Simulation summary

Task: estimate the r2SCAN meta-GGA result for NaAgSe [Cmme] (remark: doubtful: it relaxed to a cell whose proportions differ from the given one's by over 8%).
Answer: volume of the conventional unit cell 325.7 Å³ and number of formula units Z 4

Task: estimate the DFT (PBE) result for Ga2Zr4NbN3 [R3m].
Answer: unit cell volume (hexagonal axes, 30 atoms) 449.4 Å³

Q: What does r2SCAN+rVV10 give for Pt2Ni4Al3Ge3 [I4/mmm]?
A: The conventional cell volume is 308.7 Å³ and the number of formula units Z is 2.

Task: estimate the r2SCAN meta-GGA result for Y2MgS4 [Pnma].
Answer: volume of the conventional unit cell 691.9 Å³ and number of atoms in the cell 28